First-principles data

Al4Ga2Sb5As (#146) by DFT (PBEsol) → volume of the conventional unit cell (hexagonal axes) 999.8 Å³, number of atoms in the cell 36
La2PdZn2 (#12) by r2SCAN meta-GGA → cell volume (20 atoms) 475.8 Å³, volume per atom 23.79 Å³
Ga2Al3P2As3 (#44) by revTPSS → conventional cell volume 438.1 Å³, number of formula units Z 2
YAuGe (#63) by PET-OMAD-S (machine-learned potential) → unit-cell volume (12 atoms) 247.9 Å³, volume per atom 20.66 Å³
Co6IrNi (#187) by r2SCAN meta-GGA → cell volume (8 atoms) 89.92 Å³, volume per atom 11.24 Å³
W6Ni7 (#166) by r2SCAN meta-GGA → volume of the conventional unit cell (hexagonal axes) 494.8 Å³, number of atoms in the cell 39
NiPtTe10 (#12) by DFT-LDA → unit cell volume (Z = 2) 646.8 Å³, volume per atom 26.95 Å³
LuPt2Al (Fm-3m) by PET-OMAD-S (machine-learned potential) → volume of the unit cell 270.8 Å³, number of atoms in the cell 16
Zn2NiSeO6 (#15) by r2SCAN+U → volume of the unit cell (Z = 4) 420.8 Å³, volume per atom 10.52 Å³
NaCrAsO (Pmma) by r2SCAN meta-GGA → cell volume V 135.7 Å³, number of atoms in the cell 8
K2O6BrCl (#160) by r2SCAN meta-GGA → cell volume V (hexagonal axes) 499.2 Å³, number of atoms in the cell 30, volume per atom 16.64 Å³
pyrochlore Y2Ti2O7 (Fd-3m) by r2SCANh → conventional cell volume (Z = 8) 1022 Å³
Cs2Se3 (#36) by r2SCANh → cell volume V 782.0 Å³, number of atoms in the cell 20
HgSb2 (#164) by AM05 → cell volume V (Z = 1) 82.91 Å³
Y8Si3SeS4 (#166) by r2SCAN meta-GGA → cell volume (hexagonal axes, Z = 3) 1114 Å³
Ba4Al6O13 (I-43m) by r2SCAN meta-GGA → unit-cell volume (Z = 2) 808.7 Å³
CuCrTiO4 (#2) by r2SCAN+U → volume of the unit cell (Z = 10) 835.8 Å³, volume per atom 11.94 Å³
Tb2Ir2Ge (#15) by r2SCAN meta-GGA → unit cell volume 401.8 Å³, number of formula units Z 4, volume per atom 20.09 Å³
Sn2CGe (#160) by PET-OMat-S (machine-learned potential) → cell volume (hexagonal axes, 12 atoms) 273.8 Å³
BaOs2P2 (#139) by r2SCAN meta-GGA → unit cell volume (Z = 2) 201.6 Å³
HfWO5 (Pm) by DFT (PBEsol) → volume of the unit cell (14 atoms) 179.6 Å³
Ba2LaSbO6 (#148) by r2SCAN meta-GGA → cell volume (hexagonal axes, 30 atoms) 484.8 Å³, volume per atom 16.16 Å³
VCoNi2Si5 (Imm2) by r2SCAN meta-GGA → conventional cell volume 233.0 Å³, number of formula units Z 2
Ga2PAs (#156) by GFN1-xTB (tight binding) → cell volume V 92.71 Å³, number of formula units Z 1
Ba12Pt5Ag (#12) by r2SCAN+rVV10 → cell volume (36 atoms) 1635 Å³
Eu2Fe12As4P3 (#174) by PBE+U → unit cell volume (Z = 1) 285.6 Å³, volume per atom 13.60 Å³
PtIr (#59) by DFT-LDA → cell volume V 56.90 Å³, number of formula units Z 2
AgFeO2 (#122) by r2SCAN+rVV10 → unit-cell volume 215.9 Å³, number of atoms in the cell 16
Mn2InO5 (#63) by r2SCAN+U → cell volume V (Z = 4) 383.4 Å³
Li2Mn3Te4 (Cm) by PET-OMat-S (machine-learned potential) → unit-cell volume 500.3 Å³, number of atoms in the cell 18, volume per atom 27.79 Å³
InAlN2 (#156) by DFT (PBEsol) → unit-cell volume 51.61 Å³, number of atoms in the cell 4
ZrAl8 (#139) by PET-OMat-S (machine-learned potential) → volume of the unit cell (Z = 2) 308.6 Å³